First-principles data

Formula, Symmetry, Method, Result
CoPtNi2, No. 47, SevenNet-0 (machine-learned potential), cell volume V (4 atoms) 48.57 Å³; volume per atom 12.14 Å³
AgIn2SbTe2, No. 119, CAM-B3LYP, cell volume V (12 atoms) 416.0 Å³